Crystal; Symmetry; Case; Method; Result; experiment
Ca3Ni6PtC2; R-3m; -; r²SCAN; "shear modulus 56.2 GPa; Young's modulus 147 GPa; Poisson ratio 0.31; density 7.14 g/cm³; hydrostatic bulk modulus 128 GPa; universal anisotropy index 0.40"; -
BaPdIn; P213, no. 198; -; r²SCAN; "shear modulus 7.2 GPa; Young's modulus 20.4 GPa; Poisson ratio 0.42; density 6.31 g/cm³; hydrostatic bulk modulus 40.4 GPa; universal anisotropy index 0.04"; -
YSc3C2Te2; P3m1, no. 156; -; r²SCAN; "shear modulus 64.0 GPa; Young's modulus 159 GPa; Poisson ratio 0.24; density 5.41 g/cm³; hydrostatic bulk modulus 102 GPa; universal anisotropy index 0.09"; -
rock-salt lead monotelluride; -; -; r²SCAN; "shear modulus 26 GPa; Young's modulus 65 GPa"; shear modulus 22 GPa (cubic, polycrystal, 293 K, isotropic average from single-crystal data), Young's modulus 56 GPa (cubic, 293 K, polycrystal average from single-crystal data)
Cu2GeTeS2; Imm2, no. 44; -; r²SCAN; "shear modulus 33 GPa; Young's modulus 86 GPa"; -
A7 elemental antimony; -; -; r2SCAN+rVV10; "shear modulus 27 GPa; Young's modulus 66 GPa"; shear modulus 19.6 GPa (291 K), Young's modulus 78 GPa (293 K)
Sc4Ir3Zn; I4/mmm, no. 139; -; r²SCAN; "shear modulus 64.1 GPa; Young's modulus 169 GPa; Poisson ratio 0.31; density 10.1 g/cm³; hydrostatic bulk modulus 151 GPa; universal anisotropy index 0.23"; -
MgVSi2O6; C2/c, no. 15; -; r2SCAN+U; "shear modulus 64 GPa; Young's modulus 164 GPa"; -
Fe2TiO5 (iron(III) titanate); C2/c, no. 15; -; r2SCAN+U; "shear modulus 89 GPa; Young's modulus 233 GPa"; -
TiCrB3; Cmcm; no spin; r²SCAN; "shear modulus 245 GPa; Young's modulus 571 GPa"; -
Y4NiAl12; Im-3m, no. 229; -; r²SCAN; "shear modulus 71.5 GPa; Young's modulus 169 GPa; Poisson ratio 0.18; density 3.91 g/cm³; hydrostatic bulk modulus 87.3 GPa; universal anisotropy index 0.00"; -
VCr2Ir3; Cmmm; -; r²SCAN; "shear modulus 151 GPa; Young's modulus 380 GPa; Poisson ratio 0.26; density 14.9 g/cm³; hydrostatic bulk modulus 259 GPa; universal anisotropy index 0.55"; -